Compound; Space group; Theory; Unit-cell volume (24 atoms) [Å³]; Volume per atom [Å³]
orthorhombic Zr4SnGe; Imma; HSE; 514.8; 21.45